According to r²SCAN, Ag2CuPS4 (I-4) has an energy above hull of 7 meV/atom, a cohesive energy of 3.40 eV/atom and a density of 4.57 g/cm³. At the r²SCAN level, a Zr3Ru gate on amorphous HfO2 (remark: a learned potential made the glass) shows a work function of the parted electrode of 3.37 eV and a unrelaxed work of separation of 3.50 J/m². At the HSE06 level, BaAg4Cu3F12 (Im-3) shows a sizes of the largest moments within atomic spheres (Cu) of 0.80 μB. At the r2SCAN+rVV10 with HSE06 band edges level, Sn substituting for In in InGaS3 (Cmc2_1) shows a transition level above valence band (+1/0) of 1.94 eV, a transition level below conduction band (+1/0) of 0.83 eV, a transition level above valence band (0/-1) of 2.16 eV and a transition level below conduction band (0/-1) of 0.61 eV. According to r2SCAN+U shifted to the HSE06 gap, Y2CoCrO6 (P2_1/c) has a refractive index at 589 nm (at 21° from c) of 2.26, a refractive index at 589 nm (at 13° from a) of 2.28 and a refractive index at 589 nm (along b) of 2.30. According to HSE06, Mg6TiO8 (Fm-3m) has a calculated band gap of 5.55 eV. According to r2SCAN+rVV10, Ba5TeSe4 (Immm) (at a temperature of 600 K) has a lattice thermal conductivity within one 100 nm grain (a) of 1.9 W/(m K), a lattice thermal conductivity within one 100 nm grain (b) of 1.9 W/(m K) and a lattice thermal conductivity within one 100 nm grain (c) of 1.5 W/(m K). At the r2SCAN+rVV10 level, CuAu(101)/ThH2-type Pt2Si(101) shows a work of separation of 2.44 J/m², a work of adhesion (at most twice the metal's surface energy) of 2.44 J/m² and a spacing of 2.14 Å. According to r²SCAN, YOF (Pnma) has a static dielectric constant of 11.4. At the SevenNet-l3i5 (machine-learned potential) level, In3Ga2P2Sb3 (R3m) shows a lowest optical phonon at the zone centre (negative if imaginary) of 25.98 cm⁻¹. According to r²SCAN, AcRhSbO (P4/nmm) has a site moments (Rh) of 0.27 μB. According to r²SCAN, La2Au7Al3 (P2/m) has a states at Fermi level with spin-orbit coupling of 0.44 per eV per atom. At the r²SCAN level, CrNiRu (P21/m) shows a plasma frequency of 2.66 eV, a rms Fermi velocity of 2.01 ×10⁵ m/s, a resistivity times mean free path of 16.2 ×10⁻¹⁶ Ω m², a lowest plasma frequency of 2.44 eV, a highest plasma frequency of 2.85 eV and a resistivity times mean free path along best axis of 13.8 ×10⁻¹⁶ Ω m². According to r²SCAN, NiPbH6 (R-3m) has an electron effective mass of 0.37 electron masses. At the r²SCAN level, CrFePt14 (P4/mmm) shows a volume of 15.0 Å³ per atom. According to r²SCAN, KVO(SO4)2 (P212121) has an energy above hull of 0.0 meV/atom, a cohesive energy of 4.70 eV/atom and a density of 2.78 g/cm³.